Computed values

compound & space group & system & theory & remark & result \\
\hline
C12H8O4S4 & C222_1, #20 & +2.4% biaxial strain in the (001) plane & BLYP+D3 & doubtful & mh* (harmonic average over directions) 9.181 mₑ \\
Ta5AlGe2 & I4/mcm & - & r²SCAN & - & per-atom electron population of the occupied Ge(4p) states 2.9; centre of gravity of the occupied Ge 4p states with respect to the Fermi energy -4.33 eV \\